At the HSE06 level, a complex of carbon substituting for sulfur and rhenium substituting for tungsten (C(S)–Re(W)) in tungstenite (WS2) [P63/mmc, #194] (remark: the donor level of Re_W is probably too deep) shows an association energy (positive = bound) for Fermi energy at the valence band edge of 0.20 eV, an association energy (positive = bound) for Fermi energy at mid-gap of 0.73 eV, an association energy (positive = bound) for Fermi energy at the conduction band edge of 0.76 eV and an association energy (positive = bound) for neutral pair from neutral constituents of 1.26 eV.

According to PBE0, a complex of magnesium substituting for zinc and silicon substituting for gallium (Mg(Zn)–Si(Ga)) in InGaZnO4 (indium gallium zinc oxide) [P2/m, #10] (alloy in an ordered configuration) has an association energy (positive = bound) for (Mg(Zn)-Si(Ga))[+] from Mg(Zn)[0] + Si(Ga)[+] of 0.04 eV.

According to HSE06, a complex of arsenic substituting for silicon and tin substituting for silicon (As(Si)–Sn(Si)) in low quartz (SiO2) has an association energy (positive = bound) for neutral pair from neutral constituents of 0.26 eV.

At the HSE06 level, P on Si's site next to interstitial O in beta-Si3N4 [P63/m] shows an association energy (positive = bound) for Fermi energy at the valence band edge of -0.13 eV and an association energy (positive = bound) for neutral pair from neutral constituents of 3.32 eV.

According to HSE06, a complex of lanthanum substituting for aluminum and the oxygen self-interstitial (La(Al)–O(i)) in α-Al2O3 [R-3c, #167] (remark: the host may rearrange around O_i(+2)) has an association energy (positive = bound) for Fermi energy at the valence band edge of 0.11 eV.

According to HSE06, P on Si's site next to Sn on Ge's site in zinc-blende SiGe [F-43m] (an ordered alloy) (remark: P_Si–Sn_Ge(+1) can rearrange into a lower defect; P_Si(+1) can rearrange into a lower defect; Sn_Ge(0) can rearrange into a lower defect) has an association energy (positive = bound) for Fermi energy at the valence band edge of 0.18 eV, an association energy (positive = bound) for Fermi energy at mid-gap of 0.18 eV, an association energy (positive = bound) for Fermi energy at the conduction band edge of 0.18 eV and an association energy (positive = bound) for neutral pair from neutral constituents of 0.18 eV.

According to HSE06, Fe on Ga's site next to interstitial Li in beta-Ga2O3 [C2/m] has an association energy (positive = bound) for Fermi level at the host's own trapped hole's level of -0.29 eV, an association energy (positive = bound) for Fermi energy at mid-gap of 0.03 eV, an association energy (positive = bound) for Fermi energy at the conduction band edge of 0.71 eV and an association energy (positive = bound) for neutral pair from neutral constituents of 1.10 eV.

At the PBE0 level, a complex of calcium substituting for hafnium and strontium substituting for hafnium (Ca(Hf)–Sr(Hf)) in m-HfO2 (remark: the host may rearrange around Ca_Hf–Sr_Hf(0); the host may rearrange around Ca_Hf(0); the host may rearrange around Sr_Hf(0)) shows an association energy (positive = bound) for (Ca(Hf)-Sr(Hf))[0] from Ca(Hf)[0] + Sr(Hf)[0] of 0.61 eV.

According to r2SCAN, a complex of strontium substituting for zirconium and an interstitial hydrogen atom (Sr(Zr)–H(i)) in monoclinic ZrO2 (remark: the host may rearrange around Sr_Zr–H_i(+1); the host may rearrange around Sr_Zr(0)) has an association energy (positive = bound) for (Sr(Zr)-H(i))[+] from Sr(Zr)[0] + H(i)[+] of 0.33 eV.

According to r2SCAN, a complex of oxygen substituting for fluorine and a vacancy on the calcium sublattice (O(F)–V(Ca)) in cubic CaF2 (remark: O_F–v_Ca can rearrange into a lower defect) has an association energy (positive = bound) for (O(F)-V(Ca))[2-] from O(F)[0] + V(Ca)[2-] of 0.23 eV.

At the PBE0 level, a complex of aluminum substituting for silicon and phosphorus substituting for silicon (Al(Si)–P(Si)) in zircon-type HfSiO4 (remark: Al_Si–P_Si(-2) has rearranged away from the named sites) shows an association energy (positive = bound) for (Al(Si)-P(Si))[2-] from Al(Si)[-] + P(Si)[-] of -0.17 eV.

At the HSE06 level, Mg on Hf's site next to a vacancy of O in HfZrO4 [Pc] (an ordered alloy) (remark: the host may rearrange around Mg_Hf–v_O(+2); a lower state of Mg_Hf–v_O(+2) may be missing; the host may rearrange around Mg_Hf(+1); a lower state of Mg_Hf(+1) may be missing) shows an association energy (positive = bound) for Fermi level at the host's own trapped hole's level of 0.98 eV.

At the HSE06 level, a complex of indium substituting for zinc and a vacancy on the zinc sublattice (In(Zn)–V(Zn)) in zinc blende ZnSe [F-43m, #216] (remark: the host may rearrange around In_Zn–v_Zn(+1)) shows an association energy (positive = bound) for (In(Zn)-V(Zn))[+] from In(Zn)[+] + V(Zn)[0] of 0.27 eV.

According to r2SCAN, a complex of aluminum substituting for indium and tungsten substituting for indium (Al(In)–W(In)) in c-In2O3 has an association energy (positive = bound) for (Al(In)-W(In))[3+] from Al(In)[0] + W(In)[3+] of 0.16 eV.

According to HSE06, a complex of boron substituting for aluminum and boron substituting for aluminum (B(Al)–B(Al)) in wurtzite AlN (remark: some electrons of B_Al–B_Al(-2) may be the host's own) has an association energy (positive = bound) for Fermi energy at the conduction band edge of 0.83 eV.

At the HSE06 level, a complex of iron substituting for gallium and an interstitial fluorine atom (Fe(Ga)–F(i)) in wurtzite GaN (remark: Fe_Ga–F_i can rearrange into a lower defect; F_i can rearrange into a lower defect) shows an association energy (positive = bound) for Fermi energy at mid-gap of 0.21 eV, an association energy (positive = bound) for Fermi energy at the conduction band edge of -0.24 eV and an association energy (positive = bound) for neutral pair from neutral constituents of 0.47 eV.

At the HSE06 level, Pt on Si's site next to Zn on Si's site in diamond cubic Si [Fd-3m] shows an association energy (positive = bound) for Fermi energy at the valence band edge of 1.53 eV, an association energy (positive = bound) for Fermi energy at mid-gap of 1.71 eV, an association energy (positive = bound) for Fermi energy at the conduction band edge of 0.53 eV and an association energy (positive = bound) for neutral pair from neutral constituents of 1.96 eV.

At the r2SCAN level, Cd on Ga's site next to Zn on Ga's site in zinc-blende GaP [F-43m] shows an association energy (positive = bound) for (Cd(Ga)-Zn(Ga))[2-] from Cd(Ga)[-] + Zn(Ga)[-] of -0.35 eV.

At the HSE06 level, a complex of fluorine substituting for sulfur and titanium substituting for molybdenum (F(S)–Ti(Mo)) in 2H-MoS2 [P63/mmc, #194] shows an association energy (positive = bound) for neutral pair from neutral constituents of 1.59 eV.